DFT results

a fit to the RPA's screening (on r2SCAN's bands) predicts that scheelite ThGeO4 has a screening parameter of 1.44 Å⁻¹.

a fit to the RPA's screening (on r2SCAN's bands) predicts that InGaS3 in Cmc21 has a screening parameter of 1.26 Å⁻¹.

a fit to the RPA's screening (on r2SCAN's bands) predicts that CaSrBaH4Cl2 in I4mm, #107 has a screening parameter of 1.26 Å⁻¹.

a fit to the RPA's screening (on r2SCAN's bands) predicts that ordered Mg0.5Cd0.5Se0.5S0.5 in P3m1, #156 has a screening parameter of 1.19 Å⁻¹.

a fit to the RPA's screening (on r2SCAN's bands) predicts that Ca2Si3O8 in C2/m, #12 has a screening parameter of 1.51 Å⁻¹.

a fit to the RPA's screening (on r2SCAN's bands) predicts that orthorhombic GeS in Pnma has a screening parameter of 1.25 Å⁻¹.

a fit to the RPA's screening (on r2SCAN's bands) predicts that LiSrP in P63/mmc has a screening parameter of 1.19 Å⁻¹.